Computed values

bilayer with PtO₂ on top of TeO₂ / HSE06 with r²SCAN's spin-orbit shift / calculated energy gap of the bottom layer: 3.67 eV / calculated energy gap of the top layer: 3.43 eV
bilayer with HfSe₃ on top of MoS₂ / HSE06 with r²SCAN's spin-orbit shift / calculated energy gap of the bottom layer: 2.074 eV / calculated energy gap of the top layer: 1.053 eV
bilayer with BiITe on top of HgI₂ / HSE06 with r²SCAN's spin-orbit shift / calculated energy gap of the bottom layer: 2.56 eV / calculated energy gap of the top layer: 1.17 eV
Mo0.25W0.75Se2 on PtSeS / HSE06 with r²SCAN's spin-orbit shift / calculated energy gap of the bottom layer: 2.111 eV / calculated energy gap of the top layer: 1.741 eV
Mo0.5W0.5S2 on WS2 / HSE06 with r²SCAN's spin-orbit shift / calculated energy gap of the bottom layer: 2.04 eV / calculated energy gap of the top layer: 2.05 eV
bilayer with MoSTe on top of MoₓW₁₋ₓTe₂ (x = 0.75) / HSE06 with r²SCAN's spin-orbit shift / calculated energy gap of the bottom layer: 1.33 eV / calculated energy gap of the top layer: 1.49 eV
bilayer with PtTe₂ on top of MoS₂ / HSE06 with r²SCAN's spin-orbit shift / calculated energy gap of the bottom layer: 2.07 eV / calculated energy gap of the top layer: 0.646 eV
SnS on PtS2 / HSE06 with r²SCAN's spin-orbit shift / calculated energy gap of the bottom layer: 2.621 eV / calculated energy gap of the top layer: 2.126 eV
bilayer with PtSeS on top of PbI₂ / HSE06 with r²SCAN's spin-orbit shift / calculated energy gap of the bottom layer: 2.54 eV / calculated energy gap of the top layer: 2.11 eV
bilayer with ZrS₂ on top of HfS₂ / HSE06 with r²SCAN's spin-orbit shift / calculated energy gap of the bottom layer: 2.01 eV / calculated energy gap of the top layer: 1.98 eV
bilayer with LaOCl on top of WTe₂ / HSE06 with r²SCAN's spin-orbit shift / calculated energy gap of the bottom layer: 1.14 eV / calculated energy gap of the top layer: 5.90 eV
bilayer with MoSTe on top of MoTe₂ / HSE06 with r²SCAN's spin-orbit shift / calculated energy gap of the bottom layer: 1.37 eV / calculated energy gap of the top layer: 1.49 eV
bilayer with MgAl₂S₄ on top of MoSe₂ / HSE06 with r²SCAN's spin-orbit shift / calculated energy gap of the bottom layer: 1.795 eV / calculated energy gap of the top layer: 3.018 eV
bilayer with InSe on top of MoTeS / HSE06 with r²SCAN's spin-orbit shift / calculated energy gap of the bottom layer: 1.49 eV / calculated energy gap of the top layer: 2.39 eV
bilayer with SnSe₂ on top of MoSeTe / HSE06 with r²SCAN's spin-orbit shift (remark: unreliable, as it has next to no gap) / calculated energy gap of the bottom layer: 1.592 eV / calculated energy gap of the top layer: 1.452 eV